Calculated properties

r2SCAN gives HfVNbN3 [No. 107] a unit-cell volume (12 atoms) of 126.9 Å³.
r2SCAN+U+rVV10 gives CuMn2O6 [No. 162] a unit-cell volume of 90.54 Å³ and a number of formula units Z of 1.
HSE06+D3 gives SeO2 [No. 26] a unit-cell volume (Z = 4) of 178.2 Å³.
MACE-MPA-0+D3(BJ) (machine-learned potential) predicts that InB3N3As [Pmm2] (remark: doubtful: it relaxed to a cell whose proportions differ from the given one's by over 8%) has a unit-cell volume (Z = 1) of 100.8 Å³.
HSE06 gives Mg2AlGa3S4Se4 [No. 1] a unit-cell volume of 336.9 Å³ and a number of formula units Z of 1.
PBE gives SiGe [No. 119] a unit-cell volume of 69.59 Å³ and a number of atoms in the cell of 4.
r2SCAN gives BaSe3 [No. 113] a unit-cell volume of 231.8 Å³ and a number of formula units Z of 2.
r2SCAN predicts that KNa2BP2 [No. 139] has a unit-cell volume (Z = 2) of 308.5 Å³.